Computed values

[r²SCAN] Al3Na4Si3O12Br (P-43n, no. 218): unit-cell volume = 710.7 Å³, number of atoms in the cell = 46
[HSE] AlKTe2 (Cccm, no. 66): unit-cell volume (Z = 4) = 589.7 Å³, volume per atom = 36.85 Å³